Simulation summary

Bi₂S₄Sr₃Te₂ (No. 166), at 600 K by r2SCAN+rVV10 → phonon thermal conductivity along the a axis 1.5 W/m-K, lattice thermal conductivity along the b axis 1.5 W/m-K
CoIr₂Ni (No. 12), -0.75% uniaxial strain along [100] by DFT (r2SCAN) → D(E) averaged from about 0.2 eV below to about 0.2 eV above EF 1.010 states/eV per atom, avg. Fermi velocity vF 3.934 10⁵ m/s, spin polarization near EF -19.65 %, max. atomic spin moment ms 2.088 μ_B, total energy per atom referenced to zero strain 1.001 meV atom⁻¹, applied uniaxial stress (σ > 0 for tension) -3.142 GPa